Calculated properties

Sc3InO (111) surface (Pm-3m), Sc3In termination above O; DFT (r2SCAN); work function 3.87 eV
Nb3Pd (010) surface (Cmmm), 6.6 Å film; r2SCAN+SOC; work function 4.44 eV
La3CuN3 (P4/mmm), (110) surface; DFT (r2SCAN); work function 1.82 eV
HfAuIn (I4/mmm), (110) surface, 9.5 Å film; hybrid DFT (HSE06); work function 4.44 eV
Ti4CO (I41md), (101) surface, ending in O over Ti and Ti2O; DFT (r2SCAN); work function 3.52 eV
Pr2Ni5B4 (001) surface (C2/m), a half layer of Ni termination above Pr; DFT (r2SCAN); work function 2.63 eV
Ti3N (0001) surface (P6_322), 3 Ti termination above N; DFT (r2SCAN); work function 4.59 eV
Hf9Mo4Si (10-10) surface (P6_3/mmc), 2 Hf termination above Si; DFT (r2SCAN); work function 3.62 eV
Ca4Cd3Pb (114) surface (I4/mmm); DFT (r2SCAN); work function 3.25 eV
NiIn5 (011) surface (Pmma), no spin; DFT (r2SCAN); work function 3.92 eV
MnSeF (P3m1), two-dimensional (2D) nanosheet, 1 layer; DFT (r2SCAN) (remark: doubtful); work function 5.57 eV
La2WMoC3 (Cm), (010) surface, 8.5 Å film; rev-vdW-DF2; work function 3.20 eV
Sr2LaPt (001) surface (P4/nmm), Sr termination above Sr, Sr and Pt; DFT (r2SCAN); work function 2.49 eV
Sr2Ir4AlSi3 (001) surface (P-4m2), Sr termination above Ir; DFT (r2SCAN); work function 2.11 eV
YZnGa3 (100) surface (I4mm), 6.2 Å film; DFT (r2SCAN); work function 4.32 eV
Hf3Zr9O4 (01-12) surface (R32); DFT (r2SCAN); work function 3.13 eV
Ce2Sb (001) surface (I4/mmm); DFT (r2SCAN); work function 2.30 eV
VPdAu (110) surface (Imm2); DFT (LDA); work function 5.34 eV
Ti3Pt2PdZn2Al (010) surface (Amm2), 6.4 Å film; r2SCAN+SOC; work function 4.45 eV
Hf5Se6Te4, Bi substituting for Te (site 3 of 4) in a sheet, 1 in 8; DFT (r2SCAN) (remark: doubtful); work function 5.28 eV
Ba3Ag4Au2 (001) surface (C2/m), Ag termination above Ba; DFT (r2SCAN); work function 2.75 eV
ThCr2Si2C (P4/mmm), (113) surface, no spin; DFT (LDA); work function 4.27 eV
delta-U2Ti (10-11) surface; DFT (r2SCAN); work function 3.77 eV
Rh5Ge3 (Pbam), (110) surface, ending in 2 Rh over 2 Ge; DFT (r2SCAN); work function 4.70 eV
LaAlSi2 (P-3m1), (0001) surface; DFT (r2SCAN); work function 4.31 eV
SrPtSi (111) surface (P2_13), 3 Si termination above Pt; DFT (r2SCAN); work function 4.35 eV
La2CuAl7 (001) surface (P4mm), a half layer of La termination above Al, 2 Al and Al; DFT (r2SCAN); work function 2.93 eV
Mg5In4Al (110) surface (P4/mmm), 8.9 Å film; hybrid DFT (HSE06); work function 3.93 eV
WFeB (103) surface (Pnma); DFT (r2SCAN); work function 4.54 eV
Cu3SnO4 (001) surface (Cm), a half layer of Cu termination above O; DFT (r2SCAN); work function 5.67 eV
YAlGe (001) surface (Cmcm), a half layer of Al termination above YGe; DFT (r2SCAN); work function 4.00 eV
Ti3NbC2N2 (11-20) surface (R3m), 6.1 Å film; hybrid DFT (HSE06); work function 3.53 eV